Simulation summary

compound  space group  method  result
rhombohedral HfSrAs2  R-3m, no. 166  r²SCAN+rVV10  volume of the conventional unit cell (hexagonal axes, Z = 3) 291.2 Å³
MgBe2(PO4)2  C2  r²SCAN+U  volume of the conventional unit cell (Z = 2) 268.3 Å³
CuMnVO4  Cmcm  r²SCAN+rVV10  volume of the conventional unit cell (28 atoms) 314.7 Å³; volume per atom 11.24 Å³
inverse spinel magnesium orthostannate  Imma, no. 74  DFT-r2SCAN  volume of the conventional unit cell 323.1 Å³; number of formula units Z 4; volume per atom 11.54 Å³
scheelite-type RbTcO4  I41/a  DFT (LDA)  volume of the conventional unit cell 406.7 Å³; number of formula units Z 4; volume per atom 16.94 Å³
hexagonal Ti3O6B  P63/m, no. 176  DFT-PBE  volume of the conventional unit cell 218.2 Å³; number of atoms in the cell 20
Cs2AgF4  Cmce  rVV10  volume of the conventional unit cell 592.5 Å³; number of atoms in the cell 28; volume per atom 21.16 Å³
tetragonal NbTeF2  P4/mmm, no. 123  DFT-PBE  volume of the conventional unit cell (4 atoms) 92.58 Å³; volume per atom 23.14 Å³
monoclinic C4H8N2S2  C2/c, no. 15  r²SCAN+rVV10  volume of the conventional unit cell 590.7 Å³; number of atoms in the cell 64; volume per atom 9.230 Å³
LaPt2Si  Cmcm  DFT-r2SCAN  volume of the conventional unit cell 319.8 Å³; number of atoms in the cell 16
Cs2TiI6  Fm-3m  rev-vdW-DF2  volume of the conventional unit cell (Z = 4) 1481 Å³
rhombohedral Hg2Hf3N2  R-3m, no. 166  DFT-r2SCAN  volume of the conventional unit cell (hexagonal axes, Z = 3) 331.6 Å³